GaInO₄Zn (space group P2/m, monoclinic), complex of an O monovacancy and an Al substitutional on Zn (V_O–Al_Zn), ordered alloy by DFT-HSE06 (remark: shallow levels aren't counted) → highest stable charge state q_max 3 e, most negative thermodynamically stable charge state 1 e
alpha-Al₂O₃, Zr substitutional on Al (Zr_Al) by DFT-HSE06 (remark: shallow levels aren't counted) → highest stable charge state q_max 1 e, most negative thermodynamically stable charge state -1 e
C-type O₃Y₂, complex of an Y monovacancy and a N substitutional on O (V_Y–N_O) by DFT-HSE06 (remark: shallow levels aren't counted) → highest stable charge state q_max 4 e
monoclinic O₂Zr, complex of an interstitial F atom and an interstitial F atom (Fᵢ–Fᵢ) by DFT-HSE06 (remark: the host may rearrange around F_i–F_i(0); shallow levels aren't counted) → highest stable charge state q_max 0 e
diamond cubic Si (space group Fd-3m), B on Si's site next to Pt on Si's site by DFT-HSE06 (remark: shallow levels aren't counted) → highest stable charge state q_max 1 e, most negative thermodynamically stable charge state -1 e
anatase O₂Ti (space group I4₁/amd, tetragonal), complex of a N substitutional on O and a N substitutional on O (N_O–N_O) by DFT-HSE06 (remark: N_O–N_O(+8) has rearranged away from the named sites; N_O–N_O(+8) may not be converged; a level of N_O–N_O may be missing; shallow levels aren't counted) → highest stable charge state q_max 8 e
MgO, complex of a Sc substitutional on Mg and a N substitutional on O (Sc_Mg–N_O) by DFT-HSE06 (remark: shallow levels aren't counted) → highest stable charge state q_max 2 e, most negative thermodynamically stable charge state 0 e
ordered Hf₀.₅Zr₀.₅O₂ (space group Pc, monoclinic), complex of a Hf monovacancy and a Ta substitutional on Hf (V_Hf–Ta_Hf), ordered alloy by DFT-HSE06 (remark: the host may rearrange around Ta_Hf–v_Hf(+1); shallow levels aren't counted) → highest stable charge state q_max 1 e
C (space group Fd-3m, cubic), complex of a vacancy and substitutional Al (V_C–Al_C) by DFT-HSE06 (remark: shallow levels aren't counted) → highest stable charge state q_max 1 e
β-Ga2O3 (space group C2/m), Ca on Ga's site next to interstitial Ga by DFT-HSE06 (remark: shallow levels aren't counted) → highest stable charge state q_max 2 e, most negative thermodynamically stable charge state 0 e
low quartz (O₂Si), complex of an interstitial F atom and a Mg substitutional on Si (Fᵢ–Mg_Si) by DFT-HSE06 (remark: Mg_Si–F_i(+2) can rearrange into a lower defect; the host may rearrange around Mg_Si–F_i(+2); Mg_Si–F_i can rearrange into a lower defect; shallow levels aren't counted) → highest stable charge state q_max 2 e
molybdenite (MoS₂) (space group P6₃/mmc, hexagonal), complex of a P substitutional on S and a F substitutional on S (P_S–F_S) by DFT-HSE06 (remark: shallow levels aren't counted) → highest stable charge state q_max 0 e, most negative thermodynamically stable charge state -1 e
GaN, complex of a Mg substitutional on Ga and an Al substitutional on Ga (Mg_Ga–Al_Ga) by DFT-HSE06 (remark: shallow levels aren't counted) → highest stable charge state q_max 0 e, most negative thermodynamically stable charge state -1 e